| Compound | Space group | Theory | Result |
|---|---|---|---|
| BrH3O | R3m, no. 160 | r2SCAN+D3(BJ) | unit-cell volume (hexagonal axes, Z = 3) 194.1 Å³ |
| RuTi | P4/nmm, no. 129 | DFT (PBEsol) | volume of the conventional unit cell 58.10 Å³; number of formula units Z 2 |
| PbSe2Sn | R-3m, no. 166 | MS2 | volume of the unit cell (hexagonal axes, 12 atoms) 330.9 Å³ |
| Mo2Ta3W | Amm2, no. 38 | DFT (PBEsol) | unit cell volume 197.2 Å³; number of formula units Z 2 |
| ZnBe3Se4 | R3m | HSE06 hybrid DFT | cell volume (hexagonal axes, 24 atoms) 444.7 Å³ |
| MoN2Ti | P-6m2, no. 187 | r2SCAN meta-GGA | unit-cell volume (Z = 1) 38.84 Å³; volume per atom 9.710 Å³ |
| Mg2SeTe | P-6m2, no. 187 | DFT (PBE) | volume of the conventional unit cell 95.18 Å³; number of formula units Z 1; volume per atom 23.80 Å³ |
| cubic BaO3Zr | Pm-3m, no. 221 | r2SCAN meta-GGA | cell volume (5 atoms) 74.60 Å³; volume per atom 14.92 Å³ |
| CuO2Sn | P4/nmm, no. 129 | DFT (PBEsol) | volume of the unit cell 126.7 Å³; number of atoms in the cell 8; volume per atom 15.83 Å³ |
| RbNaLiNiO2 | I-4m2 | DFT (PBEsol) | cell volume V (Z = 2) 182.4 Å³ |
| Zr2HfTaGe4 | Pmmm | DFT (PBE) | unit cell volume (Z = 1) 148.9 Å³ |
| Mo3Co3C | Fd-3m | DFT (PBE) | unit cell volume (Z = 16) 1345 Å³; volume per atom 12.01 Å³ |